Computed values

Q: What does r2SCAN+rVV10 give for YNiBi(110)/Si(110)?
A: The work of separation is 2.06 J/m², the shortest distance across is 2.29 Å and the interface dipole is -1.41 eV.

Q: What does r2SCAN+rVV10 give for CuAl(11-2)/TiB2(10-11)?
A: The work of separation is 3.24 J/m², the shortest distance across is 2.00 Å and the contact potential is -0.25 eV.

Q: What does r2SCAN+rVV10 give for In(101) on BeO(10−10) (wurtzite structure) (remark: this method failed a lab check: a work of adhesion's change between two substrates)?
A: The work of separation is 0.380 J/m² and the work of adhesion (at most twice the metal's surface energy) is 0.379 J/m².

Q: What does r2SCAN+rVV10 give for tetragonal YSi2(001)/ThRh3(100), coincidence cell 3?
A: The work of separation is 5.59 J/m², the shortest distance across is 2.29 Å and the contact potential is -0.222 eV.

Q: What does r2SCAN+rVV10 give for Rh(111)/Sb2Se3(100) (remark: this method failed a lab check: work of separation)?
A: The work of separation is 2.14 J/m².

Task: estimate the r2SCAN+rVV10 result for K(110) on N-ended TaN(10−12) (tungsten carbide structure).
Answer: work of separation 1.49 J/m², work of adhesion (at most twice the metal's surface energy) 0.26 J/m², contact angle 0 degrees and spacing 0.97 Å

Task: estimate the r2SCAN+rVV10 result for SrTe(100)/Ca2SnO4(010).
Answer: work of separation 0.929 J/m², shortest distance across 2.38 Å and interface dipole -0.791 eV

Q: What does r2SCAN+rVV10 give for BeF2(10-11)/GaP(110)?
A: The work of separation is 0.361 J/m², the shortest distance across is 2.04 Å and the interface dipole is 0.485 eV.

Task: estimate the r2SCAN+rVV10 result for P63/mmc WSe2(0001) on P63/mmc BaAgSb(0001).
Answer: work of separation 0.467 J/m², shortest distance across 3.27 Å and interface dipole 2.56 eV

Task: estimate the r2SCAN+rVV10 result for BaHCl(001)/BaHI(001).
Answer: work of separation 0.16 J/m², shortest distance across 3.60 Å and interface dipole -0.05 eV

Q: What does r2SCAN+rVV10 give for I4/mcm CuAl2(101) on R-3m NaRhO2(10-14) (remark: this method failed a lab check: work of separation)?
A: The work of separation is 2.46 J/m².

Task: estimate the r2SCAN+rVV10 result for Mo3B2(100)/HfTe2(0001).
Answer: work of separation 1.52 J/m², shortest distance across 2.35 Å and contact potential -0.948 eV

Task: estimate the r2SCAN+rVV10 result for BAs(111)B/Th3N4(0001).
Answer: work of separation 1.44 J/m², shortest distance across 1.29 Å and interface dipole 2.36 eV

Q: What does r2SCAN+rVV10 give for cubic LaAlO3(110)/perovskite CaSnO3(010)?
A: The work of separation is 2.01 J/m², the shortest distance across is 1.88 Å and the interface dipole is 0.04 eV.

Q: What does r2SCAN+rVV10 give for Zn(0001)/GaN(11−20) (remark: this method failed its lab check)?
A: The work of separation is 1.15 J/m², the work of adhesion (at most twice the metal's surface energy) is 1.15 J/m² and the contact angle is 10 degrees.

Q: What does r2SCAN+rVV10 give for Fm-3m Cs2TeCl6(110) on F-43m BN(110)?
A: The work of separation is 0.231 J/m², the shortest distance across is 2.35 Å and the interface dipole is -0.526 eV.